r2SCAN run on orthorhombic Y2Pd4Al5 in #69 finished: C11 = 209 GPa, C12 = 66.5 GPa, C13 = 78.8 GPa, C22 = 179 GPa, C23 = 79.0 GPa, C33 = 194 GPa
r2SCAN run on rhombohedral Sn5(PO4)6 in #148 finished: C11 = 116 GPa, C12 = 16.8 GPa, C13 = 59.3 GPa, C33 = 175 GPa, C44 = 60.5 GPa, C14 = -10.0 GPa